First-principles data

compound & space group & functional & remark & magnetic moment [μB per formula unit] \\
\hline
GdY$_3$Lu$_4$O$_{12}$ & Pm, monoclinic & DFT-HSE06 & another spin order may be lower & 7.0 \\
Cs$_2$RbCoF$_6$ & Immm, orthorhombic & r²SCAN+U & - & 0.00 \\
ZnNbF$_6$ & P$\bar{1}$, triclinic & DFT-r2SCAN & - & 0.00 \\
CeOF$_2$ & Pnma, orthorhombic & DFT-r2SCAN & - & 0.00 \\
Na$_2$AgBi$_2$ & Amm2, orthorhombic & DFT-r2SCAN & - & 0.00 \\
Au2GaAl3 & P-4m2 & DFT-r2SCAN & - & 0.00 \\
UBi (uranium monobismuthide) & Pm$\bar{3}$m, cubic & PBEsol+SOC & - & 2.68 \\
antiperovskite Fe$_3$ZnC & - & DFT-PBEsol & - & 4.02 \\
HgMnSe$_2$ & R3m, rhombohedral & PW91 & another spin order may be lower & 4.99 \\
Ti$_2$FeIr$_2$PtAl$_2$ & P$\bar{4}$m2, tetragonal & optB88-vdW & - & 0.48 \\
Be$_2$Sb$_2$O$_7$ & P$\bar{1}$, triclinic & DFT-PBEsol & - & 0.00 \\
YTiBr$_6$ & Fm$\bar{3}$m, cubic & DFT-PBEsol & another spin order may be lower & 1.00 \\